DFT-r2SCAN predicts that Cu2HgIn2S5 [Cm] (at a temperature of 300 K) has an ω at 50% κ_ph accumulation (100 nm grains) of 56 1/cm and an ω at 90% κ_ph accumulation (100 nm grains) of 104 1/cm.